Computed values

Crystal, Symmetry, Case, Method, Result, experiment
C2SiTi, P-4m2, ε_biax = -1% in the (110) plane, PBEsol, a 3.183 Å; length of lattice vector c 4.560 Å; calculated density 3.596 g/cm³; mean nearest-neighbor separation 1.932 Å; d_min(Si–first shell) 1.905 Å; longest center-to-vertex distance in the Si coordination polyhedron 1.905 Å, -
elpasolite caesium silver antimony chloride, -, P = 2 GPa, MS2, direction-averaged hole mass m_h (harmonic mean) 0.360 m_e, -
sodium hexachlorotitanate(IV), P-31m, -, r²SCAN+rVV10, average volume per atom 23.3 Å³/atom, -
bismuth(III) iodide, Pnma, -, PBE, calculated density 4.41 g/cm³; signed distance to the hull of all other phases (positive above) 24 meV/atom; E_coh 2.08 eV per atom, "BiI3 (R-3): cohesive energy 1.62 eV per atom (heats of formation); BiI3 (hexagonal, R-3): density 5.8 g/cm³ (298 K)"